{"formula": "Mn2Al5 (10-10)", "sg": "P63/mmc, no. 194", "xc": "r2SCAN meta-GGA", "surface energy σ [J m-2]": 1.60}